r2SCAN+D3(BJ) gives C8H10P2 (P21/c) (at 1 GPa) a distance from hydrogen to the furthest atom in its first coordination sphere of 1.102 Å and a relative volume change of -9.626 %. r2SCAN+D3(BJ) predicts that triclinic C10H6Cl2AuI4N2 (P-1, no. 2) has a distance from hydrogen to the furthest atom in its first coordination sphere of 1.082 Å.